Calculations on an Al-on-Si antisite defect in orthorhombic cordierite Mg$_{2}$Al$_{4}$Si$_{5}$O$_{18}$ (site 4a at 0 0 0.25, in the growth that favours it most) with r2SCAN with HSE06 band edges (remark: further charges may be stable) yield an energy of formation for net charge 0 with the electron chemical potential at the VBM of 1.71 eV and an energy of formation for net charge -1 with the electron chemical potential at the VBM of 3.98 eV.

Calculations on a missing Cd atom in orthorhombic CsCdP$_{3}$O$_{9}$ [Pnma] (in the growth that favours it most) with r2SCAN with HSE06 band edges (remark: further charges may be stable) yield an energy of formation for net charge -1 with the electron chemical potential at the VBM of 5.10 eV and an energy of formation for net charge -2 with the electron chemical potential at the VBM of 7.89 eV.

With r2SCAN+rVV10 with HSE06 band edges, we obtain for As-site Mo in triclinic Ba(AsF$_{6}$)$_{2}$ (barium hexafluoroarsenate) [P1] (site 1a at 0.49 0.54 0.26, in the growth that favours it most) an energy of formation for net charge +1 with the electron chemical potential at the VBM of -3.56 eV, an energy of formation for net charge 0 with the electron chemical potential at the VBM of 0.45 eV and an energy of formation for net charge -1 with the electron chemical potential at the VBM of 6.96 eV.

With r2SCAN with HSE06 band edges, we obtain for Si-site P in petedunnite (CaZnSi$_{2}$O$_{6}$) (in the growth that favours it most) an energy of formation for net charge +1 with the electron chemical potential at the VBM of -2.46 eV and an energy of formation for net charge -1 with the electron chemical potential at the VBM of 6.83 eV.

With r2SCAN with HSE06 band edges, we obtain for Mg-site Al in inverse spinel magnesium gallium oxide [Imma] (in the growth that favours it most) an energy of formation for net charge +1 with the electron chemical potential at the VBM of -3.76 eV and an energy of formation for net charge 0 with the electron chemical potential at the VBM of 0.75 eV.

With r2SCAN+rVV10 with HSE06 band edges, we obtain for Mo-site Nb in molybdenite (moly disulfide) [P6$_{3}$/mmc] (in the growth that favours it most) (remark: The perfect crystal gains by a distortion that a defect or a carrier set off in another calculation, so it is probably unstable at 0 K, and these numbers are for the undistorted form) an energy of formation for net charge 0 with the electron chemical potential at the VBM of 0.31 eV and an energy of formation for net charge -1 with the electron chemical potential at the VBM of 0.40 eV.

With r2SCAN+rVV10 with HSE06 band edges, we obtain for a missing Al atom in monoclinic Cs$_{3}$Al$_{2}$Sb$_{3}$ [P2$_{1}$/m] (in the growth that favours it most) (remark: further charges may be stable) an energy of formation for net charge +1 with the electron chemical potential at the VBM of 0.87 eV, an energy of formation for net charge 0 with the electron chemical potential at the VBM of 1.68 eV, an energy of formation for net charge -1 with the electron chemical potential at the VBM of 1.92 eV and an energy of formation for net charge -3 with the electron chemical potential at the VBM of 4.30 eV.

Calculations on a Zn self-interstitial in inverse spinel dizinc stannate [Imma] (in the growth that favours it most) with r2SCAN with HSE06 band edges (remark: further charges may be stable) yield an energy of formation for net charge +2 with the electron chemical potential at the VBM of -2.87 eV and an energy of formation for net charge 0 with the electron chemical potential at the VBM of 2.63 eV.

With r2SCAN with HSE06 band edges, we obtain for Ni on Al's site in BaAl2O(BO3)2 [R32] (in the growth that favours it most) an energy of formation for net charge -1 with the electron chemical potential at the VBM of 4.67 eV, an energy of formation for net charge -2 with the electron chemical potential at the VBM of 10.97 eV and an energy of formation for net charge -3 with the electron chemical potential at the VBM of 18.05 eV.

Calculations on a S-on-Ge antisite defect in monoclinic GeSb$_{4}$S$_{7}$ [P2$_{1}$/m] (in the growth that favours it most) with r2SCAN+rVV10 with HSE06 band edges (remark: further charges may be stable) yield an energy of formation for net charge +2 with the electron chemical potential at the VBM of 1.07 eV, an energy of formation for net charge +1 with the electron chemical potential at the VBM of 1.69 eV and an energy of formation for net charge 0 with the electron chemical potential at the VBM of 1.58 eV.

Calculations on S-site P in orthorhombic Hf$_{2}$N$_{2}$S [Immm] (in the growth that favours it most) with r2SCAN with HSE06 band edges yield an energy of formation for net charge +1 with the electron chemical potential at the VBM of 0.54 eV, an energy of formation for net charge 0 with the electron chemical potential at the VBM of 1.12 eV and an energy of formation for net charge -1 with the electron chemical potential at the VBM of 1.92 eV.

With r2SCAN with HSE06 band edges, we obtain for Se vacancy in Ag3PSe4 [Pmn21] (site 2a at 0 0.06 0.57, in the growth that favours it most) (remark: further charges may be stable) an energy of formation for net charge 0 with the electron chemical potential at the VBM of 1.15 eV.